r²SCAN+U+rVV10 gives (NH4)2Ni(H2P2O7)2·2H2O [P-1] a ⟨q_Bader⟩(N) of -1.18 e, a ⟨q_Bader⟩(H) of 0.58 e, a ⟨q_Bader⟩(Ni) of 1.44 e, a ⟨q_Bader⟩(P) of 3.87 e and a ⟨q_Bader⟩(O) of -1.49 e.
r²SCAN predicts that pyrite-type RuSe2 has a high-frequency edge of the phonon DOS of 304 1/cm, a highest LO phonon frequency at Γ of 304 1/cm, a phonon band centre of 206 1/cm, a first-moment Debye temperature of 395 K, a maximum phonon gap of 0 1/cm and a ZPE of 38.3 meV per atom.